Calculated properties

[r2SCAN+rVV10] La6Sb5As [C2/m], 121Sb Mössbauer parameters: average isomer shift relative to InSb = 1.03 mm/s
[r2SCAN+rVV10] Ba6Sb3P [P21/c], 121Sb Mössbauer spectrum: average isomer shift relative to InSb = 0.91 mm/s
[r2SCAN+rVV10] LaSc5Sb6 [C2/m], 121Sb Mössbauer spectrum: average isomer shift relative to InSb = 1.19 mm/s
[r2SCAN] RuNiSb6 [C2/m], 121Sb Mössbauer parameters: average isomer shift relative to InSb = -0.70 mm/s
[r2SCAN] La2Pd5Sb3 [Cmc21], 121Sb Mössbauer spectrum: average isomer shift relative to InSb = 1.67 mm/s